{"formula": "zirconium tungsten silicide Zr₂W₃Si₄", "sg": "No. 62", "xc": "DFT (r2SCAN)", "4d-projected electron count per Zr site in the occupied bands": 3.2, "band center ε_4d − EF of occupied Zr states [eV]": -3.12, "5d-projected electron count per W site in the occupied bands": 5.3, "band center ε_5d − EF of occupied W states [eV]": -3.24, "3p-projected electron count per Si site in the occupied bands": 2.8, "band center ε_3p − EF of occupied Si states [eV]": -4.48}
{"formula": "Ce-Rh-Ir compound Ce₂RhIr", "sg": "No. 11", "xc": "DFT (r2SCAN)", "5d-projected electron count per Ce site in the occupied bands": 2.4, "band center ε_5d − EF of occupied Ce states [eV]": -2.60, "4f-projected electron count per Ce site in the occupied bands": 1.0, "band center ε_4f − EF of occupied Ce states [eV]": -1.29, "4d-projected electron count per Rh site in the occupied bands": 8.2, "band center ε_4d − EF of occupied Rh states [eV]": -2.75}